Simulation summary

compound  symmetry  case  method  remark  result  lab value
CrMn2Pd9  No. 123  -  r2SCAN meta-GGA  -  energy above hull 7 meV/atom; cohesive energy 4.19 eV/atom; states at Fermi level 0.94 per eV per atom; unenhanced Sommerfeld coefficient 26.6 mJ/(mol K²); density 10.46 g/cm³  -
AlAsInP  No. 156  -  PET-OMAD-S (machine-learned potential)  -  lowest optical phonon at the zone centre (negative if imaginary) 55.62 cm⁻¹; mean linear thermal expansion coefficient at 300 K 4.425 10⁻⁶/K; thermal expansion coefficient across the c axis at 300 K 6.377 10⁻⁶/K; thermal expansion coefficient along the c axis at 300 K 0.521 10⁻⁶/K; mean Grüneisen parameter at 300 K 0.559; heat capacity at constant pressure at 300 K 89.76 J/(mol K)  -
Sc12Cu6Sn  Im-3  -  r2SCAN meta-GGA  -  energy above hull 44 meV/atom; cohesive energy 4.19 eV/atom; states at Fermi level 0.88 per eV per atom; unenhanced Sommerfeld coefficient 39.3 mJ/(mol K²); density 4.50 g/cm³; formation energy with spin-orbit coupling -0.250 eV/atom  -
TiW4  No. 166  -  PBEsol+DMFT  -  electronic heat capacity coefficient γ 5.035 mJ/(mol K²)  -
Ga2Sn2O5  Pbcn  -  PET-MAD, harmonic, on a structure that the potential relaxed and DFT didn't  -  ratio of the lowest phonon gap's upper edge to its lower (1 if there is no gap) by a learned potential 1; zero-point energy by a learned potential 60.3 meV per atom; vibrational entropy at 298 K by a learned potential 198.9 J/(mol K)  -
amorphous As50Sb17Te33  -  -  r²SCAN+rVV10  a learned potential made the glass  vibrational entropy at 300 K 5.38 k_B per atom; zero-point energy 22.2 meV/atom  -
Y6Al2SiS14  P3  -  r2SCAN meta-GGA  -  vibrational entropy (50 K) 48 J/(mol K); vibrational entropy (100 K) 179 J/(mol K); vibrational entropy (200 K) 437 J/(mol K); vibrational entropy (298 K) 630 J/(mol K); vibrational entropy (600 K) 1005 J/(mol K); vibrational entropy (1000 K) 1293 J/(mol K)  -
CMgScSnTi  No. 47  under uniaxial strain of +1.5% in the [010] direction  PBEsol+DMFT  -  electronic heat capacity coefficient γ 9.125 mJ/(mol K²)  -
Nb2Ta5Ti5  No. 2  -  r2SCAN meta-GGA  -  energy above hull 62 meV/atom; cohesive energy 6.28 eV/atom; states at Fermi level 1.52 per eV per atom; unenhanced Sommerfeld coefficient 43.0 mJ/(mol K²); density 10.42 g/cm³; formation energy with spin-orbit coupling 0.053 eV/atom  -
CaGa2IrNi  No. 119  -  r2SCAN meta-GGA  -  energy above hull 26 meV/atom; cohesive energy 4.47 eV/atom; states at Fermi level 0.42 per eV per atom; unenhanced Sommerfeld coefficient 4.95 mJ/(mol K²); density 8.26 g/cm³; formation energy with spin-orbit coupling -0.558 eV/atom  -
LaMnOSe2  C2/m  -  r2SCAN meta-GGA  -  vibrational entropy (50 K) 17.5 J/(mol K); vibrational entropy (100 K) 57.0 J/(mol K); vibrational entropy (200 K) 121.5 J/(mol K); vibrational entropy (298 K) 166.0 J/(mol K); vibrational entropy (600 K) 249.5 J/(mol K); vibrational entropy (1000 K) 312.5 J/(mol K)  -
BaBi2MgSr  No. 36  -  r²SCAN+rVV10  -  isochoric heat capacity (50 K) 69.0 J/(mol K); isochoric heat capacity (100 K) 101.5 J/(mol K); isochoric heat capacity (200 K) 117.5 J/(mol K); isochoric heat capacity (298 K) 121.5 J/(mol K); isochoric heat capacity (600 K) 124.0 J/(mol K); isochoric heat capacity (1000 K) 124.5 J/(mol K)  -
HfLiTi  No. 129  -  PBEsol+DMFT  -  electronic heat capacity coefficient γ 5.688 mJ/(mol K²)  -
CrMoIr2  P2/m  -  PBEsol+DMFT  -  electronic heat capacity coefficient γ 9.592 mJ/(mol K²)  -
MgZnTe2  P3m1  -  r²SCAN+rVV10  -  isochoric heat capacity (50 K) 40.8 J/(mol K); isochoric heat capacity (100 K) 69.6 J/(mol K); isochoric heat capacity (200 K) 89.2 J/(mol K); isochoric heat capacity (298 K) 94.8 J/(mol K); isochoric heat capacity (600 K) 98.4 J/(mol K); isochoric heat capacity (1000 K) 99.2 J/(mol K)  -
AgSr4Zn  No. 123  -  r2SCAN meta-GGA  -  energy above hull 25 meV/atom; cohesive energy 2.06 eV/atom; states at Fermi level 0.93 per eV per atom; unenhanced Sommerfeld coefficient 13.14 mJ/(mol K²); density 3.85 g/cm³  -
Nb2CoZn3  P63/mmc  -  r2SCAN meta-GGA  -  energy above hull 58 meV/atom; cohesive energy 3.82 eV/atom; states at Fermi level 0.64 per eV per atom; unenhanced Sommerfeld coefficient 9.06 mJ/(mol K²); density 8.52 g/cm³  -
La2NS  No. 166  -  r2SCAN meta-GGA  -  energy above hull 5 meV/atom; cohesive energy 5.89 eV/atom; states at Fermi level 0.40 per eV per atom; unenhanced Sommerfeld coefficient 3.72 mJ/(mol K²); density 6.15 g/cm³  -
Sc2Ni4ZnGa3  P-4m2  -  r2SCAN meta-GGA  -  energy above hull 83 meV/atom; cohesive energy 4.14 eV/atom; states at Fermi level 0.45 per eV per atom; unenhanced Sommerfeld coefficient 10.6 mJ/(mol K²); density 6.78 g/cm³  -
PdS8Ti4  No. 166  -  r2SCAN meta-GGA  -  energy above hull 79 meV/atom; cohesive energy 4.91 eV/atom; states at Fermi level 0.39 per eV per atom; unenhanced Sommerfeld coefficient 12.0 mJ/(mol K²); density 3.67 g/cm³  -
6H-perovskite Ba3O9Sb2Zn  -  -  r²SCAN, harmonic  -  ratio of the lowest phonon gap's upper edge to its lower (1 if there is no gap) by r2SCAN 1.05; zero-point energy by r2SCAN 55.1 meV per atom; vibrational entropy at 298 K by r2SCAN 376 J/(mol K)  -
α-Hf  -  -  r2SCAN meta-GGA  -  energy above hull 0.0 meV/atom; cohesive energy 6.36 eV/atom; states at Fermi level 0.62 per eV per atom; unenhanced Sommerfeld coefficient 1.46 mJ/(mol K²); density 13.26 g/cm³  cohesive energy = 148.5 kcal/mol (298 K), Sommerfeld coefficient = 2.16 mJ/(mol K²) (hex), density = 13.31 g/cm³ (hcp)
a-Ti0.69Nb0.19Hf0.12O2.095  -  -  r²SCAN+rVV10  a learned potential made the glass  vibrational entropy at 300 K 2.14 k_B per atom; zero-point energy 73.6 meV/atom  -
H4HfZr  No. 123  -  PET-OMAD-S (machine-learned potential)  -  mean linear thermal expansion coefficient at 300 K 10.44 10⁻⁶/K; mean Grüneisen parameter at 300 K 2.354; heat capacity at constant pressure at 300 K 61.20 J/(mol K); entropy at 298.15 K 77.52 J/(mol K)  -
La3MnBi5  P63/mcm  -  r²SCAN+rVV10  -  cohesive energy 4.06 eV/atom; states at Fermi level 0.39 per eV per atom; unenhanced Sommerfeld coefficient 8.19 mJ/(mol K²); density 9.41 g/cm³; formation energy with spin-orbit coupling -0.869 eV/atom  -
HfNNbSi  No. 160  -  PBEsol+DMFT  -  electronic heat capacity coefficient γ 3.444 mJ/(mol K²)  -
NNi3Sn  No. 221  (111)-plane biaxial strain: +3%  PBEsol+DMFT  -  electronic heat capacity coefficient γ 11.070 mJ/(mol K²)  -
Sc3Ru2Au  P4/mmm  -  PBEsol+DMFT  doubtful: differences from other cells or methods may come from unequal k-meshes, smearings or other settings  electronic heat capacity coefficient γ 7.866 mJ/(mol K²)  -
S2TlY  No. 12  -  DFT (PBEsol)  -  mean linear thermal expansion coefficient at 300 K 17.08 10⁻⁶/K; mean Grüneisen parameter at 300 K 1.685; heat capacity at constant pressure at 300 K 96.84 J/(mol K); entropy at 298.15 K 155.60 J/(mol K)  -
FeMoNi2  No. 119  -  r2SCAN meta-GGA  -  energy above hull 186 meV/atom; cohesive energy 4.81 eV/atom; states at Fermi level 0.93 per eV per atom; unenhanced Sommerfeld coefficient 8.72 mJ/(mol K²); density 9.38 g/cm³  -
Fe12PdPt3  No. 229  -  PBEsol+DMFT  -  electronic heat capacity coefficient γ 343.8 mJ/(mol K²)  -
MnO6Sr2Ti  No. 123  -  r²SCAN+U  -  isochoric heat capacity (50 K) 28 J/(mol K); isochoric heat capacity (100 K) 84 J/(mol K); isochoric heat capacity (200 K) 161 J/(mol K); isochoric heat capacity (298 K) 198 J/(mol K); isochoric heat capacity (600 K) 234 J/(mol K); isochoric heat capacity (1000 K) 243 J/(mol K)  -